GaNZr₂ (P6₃/mmc) | HSE06 (remark: doubtful: it includes the strain energy of another functional's geometry) | E_form: -1.3 eV/atom
BRbSe₃ (P2₁/c) | r²SCAN and r²SCAN+rVV10 | highest longitudinal-optic (LO) polar mode frequency: 664 cm⁻¹
CuFNbO₃ (P1̄) | r2SCAN | pressure coefficient of the highest-frequency mode: 3.3 cm-1/GPa | −d ln ω_max/d ln V: 0.24 | lowest mode Grüneisen parameter γ_i, excluding modes below 50 cm-1: -0.66 | bulk modulus B: 69 GPa
AlCuSc₂ (P4/mmm) | r2SCAN | EFG V_zz (Sc): 0.10 ×10²¹ V/m² | electric field gradient asymmetry η at the scandium nucleus: 0.00 | magnitude of e²qQ/h at the Sc site: 0.509 MHz | highest Sc NQR frequency: 0.109 MHz | EFG V_zz (Cu): 0.72 ×10²¹ V/m² | electric field gradient asymmetry η at the copper nucleus: 0.00
AsGeLa₄Se₂ (P2/m), (100) surface, a half layer of Se termination above 2 La | r²SCAN+rVV10 | E_vac − E_F: 4.1 eV
CsN₆TaW₂ (I4₁/a) | HSE06 | calculated bandgap energy: 3.0 eV
CoNi₃P₄Y₂ (P4̄m2) | r2SCAN | elastic stiffness C11: 231 GPa | elastic stiffness C12: 101 GPa | elastic stiffness C13: 114 GPa | elastic stiffness C33: 258 GPa | elastic stiffness C44: 94.6 GPa | elastic stiffness C66: 72.6 GPa
C10H10Cl4N2Pt (C2/m), at 6 GPa | r²SCAN+D3(BJ) (remark: without LO-TO splitting) | ω_max(Γ): 3286 cm⁻¹
C₁₉H₁₆CrO₃Si (P1̄) | r²SCAN+rVV10 | E_form: -0.1 eV/atom
FeNb₈ (Fmmm), at 2 gigapascals | r2SCAN | cell volume per atom: 17 A^3/atom
AlAs₂Ga₅P₄ (P3m1), +2% uniaxial deformation along [112̄0] | GFN1-xTB (tight binding) | total energy per atom referenced to zero strain: 1.893 meV atom⁻¹ | σ (uniaxial, tension positive): 1.278 GPa
fergusonite ErNbO₄ | r2SCAN | elastic stiffness C46: -1.3 GPa